{"compound": "Pd5SnSb", "space_group": "P4/mmm", "method": "r2SCAN meta-GGA", "interband ε2 (0.5 eV)": 60, "interband ε2 (0.75 eV)": 60, "interband ε2 (1 eV)": 41, "interband ε2 (1.25 eV)": 32, "interband ε2 (1.5 eV)": 31, "interband ε2 (2 eV)": 19}
{"compound": "MgCd7O8", "space_group": "P3m1", "method": "r2SCAN meta-GGA", "distance to the next valence band [eV]": 0.00}
{"compound": "RuPd2Pt6", "space_group": "Immm", "method": "DFT (PBEsol)", "spin polarisation near the Fermi level [%]": 0.78}
{"compound": "PdSnSe4", "space_group": "C2/m", "system": "hole transport", "method": "r²SCAN with spin–orbit coupling", "remark": "The undoped crystal's own electrons and holes change the coefficient by 10 μV/K or more up to 10¹⁹ per cm³ at 300 K, up to 10¹⁹ at 600 K and up to 10²⁰ at 900 K, and the second set's often at heavier doping and lower temperature too. Those values, of which some even have their sign reversed, hang on the gap, and on giving electrons and holes the same relaxation time. r2SCAN usually makes a gap too narrow. HSE06 gives these bands a gap of 0.32 eV", "highest power factor over relaxation time (300 K) [×10¹⁰ W/(m K² s)]": 2.7, "highest power factor over relaxation time (600 K) [×10¹⁰ W/(m K² s)]": 7.3, "highest power factor over relaxation time (900 K) [×10¹⁰ W/(m K² s)]": 15}
{"compound": "C9H13ClN2O2", "space_group": "P-1", "method": "r²SCAN+rVV10", "electrons per atom (filled shells, C 2p)": 2.6, "band centre from the valence band top (filled shells, C 2p) [eV]": -5.43, "electrons per atom (filled shells, H 1s)": 0.5, "band centre from the valence band top (filled shells, H 1s) [eV]": -7.01, "electrons per atom (filled shells, O 2p)": 5.0, "band centre from the valence band top (filled shells, O 2p) [eV]": -5.01}
{"compound": "Bi(0001) on LaInO3(100) (orthorhombic perovskite structure)", "method": "r²SCAN+rVV10", "spacing [Å]": 2.58}
{"compound": "Au2HfIn", "space_group": "Fm-3m", "method": "r2SCAN meta-GGA", "superconducting temperature at other mu star (0.10) [K]": 0.67, "superconducting temperature at other mu star (0.16) [K]": 0.17}
{"compound": "PmGdO2I2", "space_group": "P4mm", "method": "r²SCAN+rVV10", "distance to the next valence band of its spin [eV]": 0.00}